crystal & space group & method & X-ray linear dichroism (XLD) at the carbon K edge [Mb] & redshift of the first carbon K-edge peak from the conduction band onset by the Bethe-Salpeter equation [eV] \\
\hline
Si$_2$(CN$_2$)N$_2$ & Cmc2$_1$ & BSE on r2SCAN & 21.00 & 4.4 \\